Simulation summary

compound, space group, system, theory, result
La2Al2Ge, Cmcm, "(021) surface, ending in La over La and Al", r2SCAN, tensile surface stress averaged over directions 0.9 N/m
Rb2F13, "P-1, no. 2", -, r2SCAN, mean electron effective mass 13.00 m_e
C7H14CuN4S2, "P2_1, no. 4", -, r2SCAN+rVV10, nearest neighbours (N–H) 1.02 Å; nearest neighbours (C–H) 1.08 Å; nearest neighbours (C–N) 1.17 Å; nearest neighbours (C–S) 1.62 Å; nearest neighbours (Cu–N) 1.94 Å
Ti6CoGa2, P-62m, -, r2SCAN, shear modulus 64.9 GPa; Young's modulus 166 GPa; Poisson ratio 0.28; density 5.65 g/cm³; hydrostatic bulk modulus 127 GPa; universal anisotropy index 0.07